Calculated properties

orthorhombic VF5 (vanadium(V) fluoride) (P2_12_12_1, orthorhombic)
functional: r2SCAN+rVV10
energy separation ΔE to the next valence band: 0.00 eV